DFT results

B3N2P (Imm2) by r2SCAN meta-GGA → conventional cell volume (12 atoms) 92.69 Å³
CdAuP (P63/mmc) by MACE-MPA-0 (machine-learned potential) → conventional cell volume 123.2 Å³, number of formula units Z 2, volume per atom 20.54 Å³
Cs2YCu3F12 (C2/m) by r2SCAN meta-GGA → conventional cell volume (Z = 2) 580.7 Å³, volume per atom 16.13 Å³
iodine (I) (I4/mmm) by rev-vdW-DF2 → conventional cell volume 75.84 Å³, number of atoms in the cell 2, volume per atom 37.92 Å³